Simulation summary

orthorhombic Ge1 Mn2 W1 (Pmmm); r2SCAN; states at Fermi level with spin-orbit coupling 0.48 per eV per atom
orthorhombic Be1 Rb1 Rh1 Se3 (Cmcm); r2SCAN; quadrupole coupling size (Be) 0.290 MHz; highest NQR line (Be) 0.161 MHz; field gradient Vzz (Rh) -5.05 ×10²¹ V/m²; field gradient's asymmetry (Rh) 0.83